Simulation summary

* Sc2S [P63mc], Cl substituting for S, 1 in 8: r2SCAN+D3(BJ)-ATM substitution energy 1.37 eV
* Mg3Ni4O8 [#166], temperature: 300: r2SCAN+U share of the heat-carrying phonons' scattering that is by four-phonon collisions at 300 K by the Boltzmann equation in r2SCAN+U 3.0 %, free path beyond which half of the heat is carried at 300 K by the Boltzmann equation in r2SCAN+U 59.8 nm
* NbPd3 [#194]: DFT-r2SCAN permittivity at 633 nm (ε1) 7.4, permittivity at 633 nm (ε2) 46
* film of hexagonal AuSn(10-10) on tetragonal AgInS2(110): r2SCAN+rVV10 with HSE06 band edges (remark: this method failed a lab check: a barrier's change between two metals on one substrate) electron barrier 0.20 eV, hole barrier 1.26 eV
* cubic antiperovskite Sr3PN, n-type carriers: HSE06+SOC highest power factor over relaxation time (300 K) 5.2 ×10¹⁰ W/(m K² s), highest power factor over relaxation time (600 K) 15 ×10¹⁰ W/(m K² s), highest power factor over relaxation time (900 K) 31 ×10¹⁰ W/(m K² s)
* film of fcc Au(100) on tetragonal Bi2O2Te(112), lattice match 4: r2SCAN+rVV10 with HSE06 band edges (remark: this method failed a lab check: a barrier's change between two metals on one substrate) hole barrier 0.584 eV
* Si2TeSe3 [Cm]: r2SCAN+SOC undoped conductivity over relaxation time (900 K) 0.00064 ×10¹⁸ per Ω m s
* Ba4NiGa3 [#25]: DFT-r2SCAN interband ε2 (0.5 eV) 47, interband ε2 (0.75 eV) 24, interband ε2 (1 eV) 18, interband ε2 (1.25 eV) 17, interband ε2 (1.5 eV) 14, interband ε2 (2 eV) 14
* Mn4AlSnGe [#12]: DFT-r2SCAN formation energy -0.10 eV/atom
* CsC2N2I3 [#59]: r2SCAN+rVV10 electrons per atom (filled shells, I 5p) 5.0, band centre from the valence band top (filled shells, I 5p) -1.37 eV
* Mg8ZnN6 [#193], at 600 K: DFT-r2SCAN isochoric heat capacity 3.09 MJ/(m³ K), cubic forces at classical thermal displacements percent of harmonic 22
* Cu11P3 [Amm2]: DFT-r2SCAN width of hyperbolic range 0.00 eV, mean interband ε2 from 800 to 2500 nm 42
* Ca3Ag8 [#229], Cu as a dilute alloying solute: DFT-r2SCAN (remark: it replaces Ag; with a chemical potential of -0.1 eV for the replaced atom) heat of solution from its element 0.22 eV
* ScFe10Si2 [#71]: DFT-r2SCAN formation energy -0.19 eV/atom
* C3H12AlN [R3m], at 3 GPa: PBEsol+D3(BJ)+SOC volume 7.4 Å³/atom
* InGaAlSb3 [#44]: r2SCAN+rVV10 field gradient Vzz (In) -2.28 ×10²¹ V/m², field gradient's asymmetry (In) 0.47, quadrupole coupling size (In) 42.5 MHz, highest NQR line (In) 6.96 MHz, field gradient Vzz (Ga) 0.50 ×10²¹ V/m², field gradient's asymmetry (Ga) 0.24
* Al4SiC4 [P63mc], P on Si's site, in the growth that favours it most: r2SCAN with HSE06 band edges formation energy with Fermi level in mid gap 1.37 eV
* UO2(SO4) [#2], (1 0 0) surface: r2SCAN+rVV10 surface energy 0.12 J/m2
* Zr5Ru3 [#123]: DFT-PBEsol (remark: without LO-TO splitting) highest zone-center phonon 247 cm-1
* KScS4 [#125]: r2SCAN shifted to the HSE06 gap refractive index at long wavelengths 2.47, electronic permittivity 6.12, refractive index at 589 nm 2.66, birefringence at long wavelengths 0.444, birefringence at 589 nm 0.558, onset of direct absorption at 1 per μm 2.83 eV
* SrZn2InAl [#107]: DFT-r2SCAN width of hyperbolic range 0.00 eV, mean interband ε2 from 800 to 2500 nm 20
* AgCu3In4Te8 [#1]: r2SCAN+rVV10 mean Bader charge (Ag) 0.12 e, mean Bader charge (Cu) 0.22 e, mean Bader charge (In) 0.80 e, mean Bader charge (Te) -0.50 e
* YbNiC2 [Amm2]: DFT-r2SCAN states at the Fermi level 1.19 per eV per atom
* Ba2ThMg2Bi4 [#12]: r2SCAN+rVV10 elastic constant (C46) 3.1 GPa